## Ca2SnO4 (Imma, #74), Al_{Sn} defect
r2SCAN with HSE06 band edges results
remark: further charges may be stable
number of unpaired spins in charge state 0: 1
number of unpaired spins in charge state -1: 0.00

## Ti2CoIr (Fm-3m, #225)
r2SCAN meta-GGA results
volume per atom: 14.2 Å3/atom